Computed values

Formula & Space group & System & Method & Remark & Result \\
\hline
NaLa6OsI12 & No. 148 & temperature: 300, mass of: Na, mass: 133.0 & Boltzmann equation in r2SCAN, with Na's mass set to 133 & without scattering by spins & Tr(κ_ph)/3 at T = 300 K from the phonon Boltzmann equation at the r2SCAN level, with one atomic species assigned a different mass 0.45 W/(m K); largest eigenvalue of κ_lat (r2SCAN, phonon BTE, T = 300 K, one element's mass altered) 0.46 W/(m K); smallest principal component of the lattice thermal conductivity tensor at 300 K from the Boltzmann transport equation with r²SCAN and a modified mass for one element 0.44 W/(m K); ratio of κ_ph along the most conductive direction to that along the least conductive at 300 K with one element assigned a different mass (Boltzmann transport, r²SCAN meta-GGA) 1.06; mean phonon thermal conductivity of the isotopically pure crystal at 300 K from the Boltzmann transport equation in r2SCAN, with the mass of one element altered 0.45 W/(m K); lattice thermal conductivity along the a axis at 300 K from the Boltzmann transport equation in r2SCAN with the atomic mass of one element changed 0.46 W/(m K) \\
AgAlSnSe4 & No. 82 & temperature: 300, mass of: Ag, mass: 10.0 & Boltzmann equation in r2SCAN+rVV10, with Ag's mass set to 10 & - & Tr(κ_ph)/3 at T = 300 K from the phonon Boltzmann equation at the r2SCAN level, with one atomic species assigned a different mass 3.46 W/(m K); largest eigenvalue of κ_lat (r2SCAN, phonon BTE, T = 300 K, one element's mass altered) 4.14 W/(m K); smallest principal component of the lattice thermal conductivity tensor at 300 K from the Boltzmann transport equation with r²SCAN and a modified mass for one element 3.12 W/(m K); ratio of κ_ph along the most conductive direction to that along the least conductive at 300 K with one element assigned a different mass (Boltzmann transport, r²SCAN meta-GGA) 1.32; mean phonon thermal conductivity of the isotopically pure crystal at 300 K from the Boltzmann transport equation in r2SCAN, with the mass of one element altered 3.52 W/(m K); average phonon linewidth-to-frequency ratio at 300 K from the r2SCAN Boltzmann transport equation with the mass of one element modified 2.38 % \\
β-strontium orthosilicate & No. 14 & temperature: 300, mass of: Sr, mass: 40.1 & Boltzmann equation in r2SCAN, with Sr's mass set to 40.1 & - & Tr(κ_ph)/3 at T = 300 K from the phonon Boltzmann equation at the r2SCAN level, with one atomic species assigned a different mass 2.44 W/(m K); largest eigenvalue of κ_lat (r2SCAN, phonon BTE, T = 300 K, one element's mass altered) 3.06 W/(m K); smallest principal component of the lattice thermal conductivity tensor at 300 K from the Boltzmann transport equation with r²SCAN and a modified mass for one element 2.06 W/(m K); ratio of κ_ph along the most conductive direction to that along the least conductive at 300 K with one element assigned a different mass (Boltzmann transport, r²SCAN meta-GGA) 1.48; mean phonon thermal conductivity of the isotopically pure crystal at 300 K from the Boltzmann transport equation in r2SCAN, with the mass of one element altered 2.45 W/(m K); average phonon linewidth-to-frequency ratio at 300 K from the r2SCAN Boltzmann transport equation with the mass of one element modified 2.95 % \\
magnesium sulfide (MgS) & No. 216 & temperature: 300, mass of: Mg, mass: 65.4 & Boltzmann equation in r2SCAN, with Mg's mass set to 65.4 & - & Tr(κ_ph)/3 at T = 300 K from the phonon Boltzmann equation at the r2SCAN level, with one atomic species assigned a different mass 30.77 W/(m K); largest eigenvalue of κ_lat (r2SCAN, phonon BTE, T = 300 K, one element's mass altered) 30.77 W/(m K); smallest principal component of the lattice thermal conductivity tensor at 300 K from the Boltzmann transport equation with r²SCAN and a modified mass for one element 30.77 W/(m K); ratio of κ_ph along the most conductive direction to that along the least conductive at 300 K with one element assigned a different mass (Boltzmann transport, r²SCAN meta-GGA) 1.00; mean phonon thermal conductivity of the isotopically pure crystal at 300 K from the Boltzmann transport equation in r2SCAN, with the mass of one element altered 34.09 W/(m K); average phonon linewidth-to-frequency ratio at 300 K from the r2SCAN Boltzmann transport equation with the mass of one element modified 1.22 % \\